NiIrSn2 (P-3m1) was studied in r²SCAN, where its cell volume V equals 73.24 Å³, its number of formula units Z equals 1 and its volume per atom equals 18.31 Å³. Within MACE-MPA-0 (machine-learned potential), bismuth niobate (BiNbO4) (C2/c) is found to have a cell volume V of 325.9 Å³ and a number of formula units Z of 4. Within r²SCAN, CoNiPt2 (P4/mmm) is found to have a cell volume V of 53.24 Å³ and a number of formula units Z of 1. Within r²SCAN+D3(BJ)-ATM, Ba5Te3SSe (Cm) is found to have a cell volume V of 792.6 Å³ and a number of formula units Z of 2. PbSiOSe2 (P212121) was studied in HSE06, where its cell volume V (20 atoms) equals 506.4 Å³. Within r²SCAN+D4, BC20BrF14 (P-1) is found to have a cell volume V of 918.7 Å³, a number of formula units Z of 2 and a volume per atom of 12.76 Å³. K2CdSbH (P21/m) was studied in LDA, where its cell volume V (10 atoms) equals 262.6 Å³. SnPbSi2 (R3m) was studied in PET-OMat-S (machine-learned potential), where its cell volume V (hexagonal axes) equals 698.1 Å³ and its number of atoms in the cell equals 24. Within vdW-DF-cx, ordered InAs0.4Sb0.6 (R3m) is found to have a cell volume V (hexagonal axes, 30 atoms) of 988.8 Å³. Within PET-OMat-S+D3(BJ) (machine-learned potential), C6H11AuCl2S3 (P212121) is found to have a cell volume V of 1111 Å³ and a number of atoms in the cell of 92. Within r²SCAN, Sc6TeO12 (R-3) is found to have a cell volume V (hexagonal axes, Z = 3) of 647.5 Å³. Within r²SCAN+rVV10, TlCuO (I-4m2) is found to have a cell volume V of 437.0 Å³ and a number of formula units Z of 8. La2ZnPdO6 (P21/c) was studied in r²SCAN, where its cell volume V equals 249.4 Å³ and its number of atoms in the cell equals 20. MgHgZn2Te3Se (Cm) was studied in r²SCAN, where its cell volume V equals 476.5 Å³ and its number of formula units Z equals 2. Within TPSS, Cd3Zn (Pm-3m) is found to have a cell volume V of 79.07 Å³ and a number of formula units Z of 1. dry ice (carbon dioxide) was studied in rev-vdW-DF2, where its cell volume V equals 170.2 Å³ and its number of formula units Z equals 4. Sn6Se5Te (C2/m) was studied in PBEsol, where its cell volume V (Z = 2) equals 649.5 Å³. double perovskite LiLa2VO6 was studied in PBE, where its cell volume V (40 atoms) equals 458.0 Å³ and its volume per atom equals 11.45 Å³. Within PBEsol, Cu2CoIrS4 (Pm) is found to have a cell volume V of 133.9 Å³ and a number of formula units Z of 1. Pt3Al3BC (Amm2) was studied in PBE, where its cell volume V (16 atoms) equals 240.7 Å³ and its volume per atom equals 15.04 Å³. Within PET-MAD-S 1.6+D3(BJ) (machine-learned potential), cubic hafnia (Fm-3m) is found to have a cell volume V (12 atoms) of 128.2 Å³. NaAcS2 (I41/amd) was studied in r²SCAN+rVV10, where its cell volume V equals 435.8 Å³ and its number of formula units Z equals 4. ZnSiPSb (I212121) was studied in PBEsol, where its cell volume V equals 361.3 Å³, its number of formula units Z equals 4 and its volume per atom equals 22.58 Å³. La5Al5Sn (P-6m2) was studied in r²SCAN, where its cell volume V (Z = 1) equals 291.3 Å³. Within r²SCAN, LiCu2O2 (Pnma) is found to have a cell volume V of 200.0 Å³ and a number of atoms in the cell of 20. stannite-type Cu2CdGeTe4 was studied in SevenNet-l3i5 (machine-learned potential), where its cell volume V (Z = 2) equals 472.2 Å³ and its volume per atom equals 29.51 Å³. Within PET-OMat-S (machine-learned potential), Ta3In (P4/mmm) is found to have a cell volume V (4 atoms) of 76.17 Å³ and a volume per atom of 19.04 Å³. Au2Ag6Bi (Immm) was studied in HSE06, where its cell volume V equals 342.8 Å³ and its number of formula units Z equals 2. copper dialuminide (CuAl2) (I4/mmm) was studied in r²SCAN, where its cell volume V (6 atoms) equals 85.20 Å³. Within r²SCAN+rVV10, Tl5PaS5 (C2/m) is found to have a cell volume V (Z = 2) of 636.7 Å³. Sc2ZrTaN5 (P-1) was studied in r²SCAN, where its cell volume V equals 225.0 Å³, its number of formula units Z equals 2 and its volume per atom equals 12.50 Å³. Zn4Te3Se (P-43m) was studied in PBEsol, where its cell volume V (8 atoms) equals 212.1 Å³ and its volume per atom equals 26.51 Å³.